Formula & Symmetry & Functional & Remark & Result \\
\hline
ordered Si0.5Ge0.5 & #8 & DFT (PBEsol) & - & volume of the conventional unit cell (20 atoms) 429.0 Å³ \\
Ca2Y3Ni3Si7 & #38 & r2SCAN meta-GGA & - & conventional cell volume (30 atoms) 564.0 Å³; volume per atom 18.80 Å³ \\
tin disulfide (SnS2) & #227 & SevenNet-0 (machine-learned potential) & - & volume of the unit cell (48 atoms) 1175 Å³ \\
L12 TiPd3 & - & r2SCAN+rVV10 & - & unit cell volume (Z = 1) 58.32 Å³; volume per atom 14.58 Å³ \\
AgAu3In4N4I4 & C2 & DFT (PBE) & - & unit-cell volume (Z = 2) 805.0 Å³ \\
Cs5Na13(BO3)6 & P1 & r2SCAN meta-GGA & - & unit cell volume 592.6 Å³; number of atoms in the cell 42 \\
simple cubic bismuth & - & r2SCAN meta-GGA & - & unit cell volume (1 atom) 34.42 Å³ \\
Zr8Au2GaPd & #89 & r2SCAN meta-GGA & - & unit cell volume (12 atoms) 249.0 Å³ \\
HfZrO4 & Pmmn & r2SCAN+D3(BJ) & - & unit-cell volume 133.2 Å³; number of atoms in the cell 12; volume per atom 11.10 Å³ \\
V3B4As2 & #164 & DFT (PBE) & - & unit cell volume (Z = 1) 94.95 Å³ \\
Ta5MoN6 & #187 & r2SCAN meta-GGA & - & cell volume 128.6 Å³; number of atoms in the cell 12 \\
Mg2Ge2PAs3 & #1 & DFT (PBEsol) & - & cell volume 191.3 Å³; number of formula units Z 1 \\
Ta3O4N & #176 & r2SCAN meta-GGA & - & unit cell volume (48 atoms) 569.3 Å³; volume per atom 11.86 Å³ \\
SrNi2Ga3 & P6/mmm & PET-OMat-S (machine-learned potential) & - & unit-cell volume (6 atoms) 103.2 Å³ \\
Au2Cu3 & #43 & DFT (PBEsol) & - & cell volume V (40 atoms) 551.8 Å³; volume per atom 13.79 Å³ \\
Mg6AgGa3 & #11 & r2SCAN meta-GGA & - & conventional cell volume 380.0 Å³; number of formula units Z 2 \\
Mn4GeTe5 & #166 & r2SCAN meta-GGA & not the ground state & unit cell volume (hexagonal axes) 766.7 Å³; number of formula units Z 3; volume per atom 25.56 Å³ \\
Ga2InNAs2 & Cm & DFT (PBEsol) & - & unit cell volume 236.7 Å³; number of atoms in the cell 12 \\
ordered SrS0.5Te0.5 & #123 & PBEsol+D3(BJ) & - & cell volume 121.9 Å³; number of atoms in the cell 4 \\
Y2Bi2SbCl & #156 & r2SCAN+rVV10 & - & volume of the conventional unit cell (Z = 2) 383.0 Å³; volume per atom 31.92 Å³ \\
LaOH & #70 & DFT (PBE) & - & unit-cell volume (Z = 16) 843.0 Å³; volume per atom 17.56 Å³ \\
AgScSe2 & #123 & PET-OMat-S (machine-learned potential) & - & conventional cell volume (Z = 1) 86.11 Å³ \\
Y8Ge5P & I-4 & r2SCAN meta-GGA & - & unit cell volume 679.6 Å³; number of formula units Z 2; volume per atom 24.27 Å³ \\
NbVIr6 & #187 & MACE-MPA-0 (machine-learned potential) & - & unit cell volume 117.0 Å³; number of formula units Z 1; volume per atom 14.63 Å³ \\
CaPd2Bi2 & #11 & r2SCAN meta-GGA & - & volume of the unit cell 248.2 Å³; number of atoms in the cell 10 \\
VCoB4 & #191 & r2SCAN meta-GGA & - & conventional cell volume 44.70 Å³; number of formula units Z 1 \\
Ga4NP2Sb & #115 & HSE03 & - & cell volume V 156.7 Å³; number of atoms in the cell 8; volume per atom 19.58 Å³ \\
ZnAlBS4 & #82 & r2SCAN meta-GGA & - & volume of the conventional unit cell (Z = 2) 262.2 Å³ \\
Cu2HfP2 & P-3m1 & BEEF-vdW & - & conventional cell volume 77.79 Å³; number of atoms in the cell 5 \\
Ta3Ni4 & I4/mmm & DFT (PBEsol) & - & unit cell volume (14 atoms) 189.2 Å³ \\
BaAlSiH & P3m1 & r2SCAN meta-GGA & - & cell volume V (4 atoms) 84.80 Å³ \\
Nb4InAlC2 & #187 & DFT (PBEsol) & - & unit cell volume 119.2 Å³; number of formula units Z 1 \\